Calculated properties

DFT (PBEsol) gives La4NiPt3Si4 in C2 a cell volume V (24 atoms) of 506.9 Å³ and a volume per atom of 21.12 Å³.
r2SCAN meta-GGA gives AuBi2Ni in P-3m1 a cell volume V (4 atoms) of 89.84 Å³ and a volume per atom of 22.46 Å³.
PET-MAD-S 1.6 (machine-learned potential) predicts that Ru3SiV2Zr3 in P-6 has a cell volume V (Z = 1) of 148.7 Å³.
DFT (PBE) gives Si6Ta2Zr in C222 a cell volume V (Z = 2) of 275.1 Å³.